DFT results

SevenNet-l3i5 (machine-learned potential) predicts that TiMoN<sub>2</sub> [P-6m2, #187] (remark: without LO-TO splitting) has a highest zone-center phonon of 639 cm-1.
r2SCAN gives RbScS2 [R-3m] (remark: without LO-TO splitting) a highest zone-center phonon of 331 cm-1.